According to GGA-PBEsol, TiSi4C5 [R3m] (remark: without LO-TO splitting) has a highest optical phonon frequency at Γ of 882 cm-1.
According to r²SCAN, PrScO3 [Pnma] (remark: without LO-TO splitting) has a highest optical phonon frequency at Γ of 670 cm-1.